According to hybrid DFT (HSE06), Cs2RbTlI4 [P2/m, monoclinic] has a calculated direct gap Eg^dir of 4.32 eV, a calculated Eg^SOC of 3.85 eV and a calculated minimum vertical band gap in the presence of SOC of 3.91 eV.